Within DFT-r2SCAN, CuAuGe (Pmm2) is found to have a total magnetic moment of 0.00 μB per formula unit.

BaF2 (P-62m) was studied in DFT-r2SCAN, where its total spin moment equals 0.00 μB per formula unit.